r2SCAN with HSE06 band edges run on BiBO3 in P2_1/c, Bi monovacancy (VBi) finished: zero-phonon transition energy for electron capture by the q = -2 defect = 3.10 eV, structural relaxation energy after a defect of charge -2 captures an electron = 1.47 eV, mean phonon energy Eph for capture of an electron by the -2 charge state = 77 meV, classical activation energy for non-radiative electron capture by a centre of charge -2 = 0.45 eV, PL peak position for radiative electron capture by the -2 charge state = 1.63 eV, luminescence band width at 300 K for capture of an electron by the defect with charge -2 = 0.83 eV